Cu2Au4ZnIn in R-3m
functional: r2SCAN
cell volume per atom: 16 Å3/atom

LiBeP in P4/nmm, holes
functional: r2SCAN+SOC
maximum PF/τ at 300 K: 23 ×10¹⁰ W/(m K² s)
maximum PF/τ at 600 K: 52 ×10¹⁰ W/(m K² s)
maximum PF/τ at 900 K: 86 ×10¹⁰ W/(m K² s)

TaW in Imma
functional: r2SCAN
principal component of the electric field gradient at the tantalum site: -5.13 ×10²¹ V/m²
Ta-site field-gradient asymmetry parameter: 0.01
Ta NQCC (absolute value): 393 MHz
highest nuclear quadrupole resonance frequency of tantalum: 84.3 MHz
principal component of the electric field gradient at the tungsten site: 4.33 ×10²¹ V/m²
W-site field-gradient asymmetry parameter: 0.07

HfCl2Br2 in P2/c
functional: r2SCAN+D3(BJ)
VRH shear modulus G: 5.93 GPa
VRH Young's modulus: 15.33 GPa
Poisson's ratio (Hill): 0.293

Ca3Mg2Cu2P4 in P-3m1, at 600 K
functional: r2SCAN
cutoff frequency for 50% of the phonon heat transport in 100 nm grains: 91 1/cm
cutoff frequency for 90% of the phonon heat transport in 100 nm grains: 184 1/cm

ScRh6GeP3 in P-6
functional: r2SCAN
principal component of the electric field gradient at the scandium site: -0.62 ×10²¹ V/m²
Sc-site field-gradient asymmetry parameter: 0.00
Sc NQCC (absolute value): 3.31 MHz
highest nuclear quadrupole resonance frequency of scandium: 0.710 MHz
principal component of the electric field gradient at the germanium site: -0.44 ×10²¹ V/m²
Ge-site field-gradient asymmetry parameter: 0.00

Ba3CaGeN4 in Pnna
functional: r2SCAN
theoretical density: 5.31 g/cm3
formation energy with respect to competing phases: 28 meV atom⁻¹
energy of cohesion: 4.22 eV/atom

MgZn2-type YRe2
functional: r2SCAN
cell volume per atom: 19 Å3/atom

Rb2HgPuCl6 in P-1
functional: r2SCAN+rVV10
hole mass 5° off [1−11]: 1.3 m_e
hole mass 20° off [10−1]: 3.3 m_e
hole mass mh at 8° off the b-axis: 5.4 m_e

WPtAg in P4/nmm
functional: PBEsol
D(E) averaged from about 0.2 eV below to about 0.2 eV above EF: 0.403 states/eV per atom
VRH shear modulus G: 79.86 GPa
VRH Young's modulus: 213.1 GPa
elastic stiffness constant C11: 419.0 GPa
elastic stiffness constant C12: 112.5 GPa
elastic stiffness constant C13: 148.3 GPa

CaMg3In2 in C2/m
functional: r2SCAN
maximum ρλ over the transport axes: 26.2 ×10⁻¹⁶ Ω m²

ZnInAsS in R3m
functional: N12-SX
calculated smallest direct gap: 1.036 eV

chalcopyrite CuBS2, (102) surface plane, top layer S, then Cu2B2S2
functional: r2SCAN
outward displacement of the outermost S atoms relative to the slab centre: 0.25 Å

ordered SrGa0.5Al1.5 in Pmm2
functional: r2SCAN
Sr-4d N(EF) per eV per Sr atom: 0.43
Ga-4s N(EF) per eV per Ga atom: 0.005
Ga-4p N(EF) per eV per Ga atom: 0.42
Al-3p N(EF) per eV per Al atom: 0.45

Cu2ScAlO4 in C2/m
functional: r2SCAN
formation enthalpy: -2.4 eV/atom

K2Cu3RuF12 in R-3m, 99Ru Mössbauer spectrum
functional: r2SCAN
Ru isomer shift relative to Ru metal: -0.33 mm/s
signed quadrupole coupling constant (QCC) of Ru: -1.81 mm/s
principal component of the electric field gradient at the ruthenium site: -23.4 ×10²¹ V/m²
Ru-site field-gradient asymmetry parameter: 0.18

RbNiInBr6 in P312
functional: r2SCAN+U+rVV10
Nv at 300 K: 5.5e+20 per cm³
splitting between the top valence band and the next same-spin band: 0.00 eV
magnitude of the VBM offset between spin channels: 0.18 eV

Cd0.733Sr0.267CN2 in R-3m, chemically disordered alloy
functional: HSE06
bandgap calculated with spin–orbit coupling (SOC): 3.79 eV

Mg2YSiGe in Cmme, 2 + 2 superlattice
functional: r2SCAN
D(E) averaged from about 0.4 eV below to about 0.4 eV above EF: 0.406 states/eV per atom

Ca2MnIrO6 in C2/m
functional: HSE06
maximum absolute site-projected moment within Mn spheres: 2.88 Bohr magnetons
maximum absolute site-projected moment within Ir spheres: 0.55 Bohr magnetons
maximum absolute site-projected moment within O spheres: 0.10 Bohr magnetons

Cr in Pm-3n, Li at a substitutional site (LiCr) (14-fold site), 1 in 32
functional: HSE06
substitutional energy: 2.5 eV

Zr4CuC2 in Cmcm
functional: r2SCAN
principal component of the electric field gradient at the copper site: -4.79 ×10²¹ V/m²
Cu-site field-gradient asymmetry parameter: 0.20
Cu NQCC (absolute value): 25.5 MHz
highest nuclear quadrupole resonance frequency of copper: 12.8 MHz
principal component of the electric field gradient at the carbon site: -0.34 ×10²¹ V/m²
C-site field-gradient asymmetry parameter: 0.35

NaLiTb2Se4 in Imma
functional: r2SCAN
a-axis hole effective mass: 0.79 m_e
hole effective mass along the c axis: 1.1 m_e
hole effective mass along b: 1.4 m_e

hexagonal Ta2GaC (0001) on trigonal ZrS2 (0001)
functional: r2SCAN+rVV10 with HSE06 band edges
remark: this method failed a lab check: a barrier's change between two metals on one substrate
barrier height ΦBn: 0.30 eV
barrier height ΦBp: 1.38 eV

Hf2VAl3 in R-3m
functional: r2SCAN
largest atomic magnetic moment: 1.91 Bohr magnetons
magnetic polarization J: 0.00 T
spin polarization ratio at the Fermi energy (absolute value): 0.00 %
energy gain of the FM state over the most stable alternative spin configuration: -292 meV per magnetic atom

Ir3Si in I4/mcm
functional: r2SCAN
shear modulus G: 121 GPa
Young's modulus (Y): 324 GPa

PtSTe/HfNCl heterobilayer
functional: r2SCAN+rVV10 with HSE06 band edges
CBM of PtSTe relative to HfNCl: 0.399 eV

Y2ScZnN in P4/mmm
functional: r2SCAN
mean atoms-in-molecules (AIM) basin volume for Y: 17.1 Å³
mean atoms-in-molecules (AIM) basin volume for Sc: 13.8 Å³
mean atoms-in-molecules (AIM) basin volume for Zn: 36.9 Å³
mean atoms-in-molecules (AIM) basin volume for N: 15.4 Å³

NaCu2VS4 in P-42m, +2.4% uniaxial strain along [110], other dimensions held
functional: r2SCAN
strain energy per atom: 2.373 meV atom⁻¹
uniaxial stress (tension positive): 1.410 GPa

LaCuMgSe3 in P2_1/m
functional: r2SCAN
La-projected ⟨ωph⟩: 104 1/cm
Cu-projected ⟨ωph⟩: 122 1/cm
Mg-projected ⟨ωph⟩: 195 1/cm
Se-projected ⟨ωph⟩: 135 1/cm

columbite-type MgV2O6
functional: r2SCAN
Froehlich coupling parameter of the electron polaron: 4.57
Fröhlich coupling constant α for holes: 3.42
polaron binding energy Ep (holes): 284 meV
mean longitudinal optical phonon energy: 79 meV

GdRuO4 in C2/c
functional: r2SCAN
√⟨u²⟩ per Cartesian component for Gd at 298 K: 0.065 Å
√⟨u²⟩ per Cartesian component for Ru at 298 K: 0.056 Å
√⟨u²⟩ per Cartesian component for O at 298 K: 0.078 Å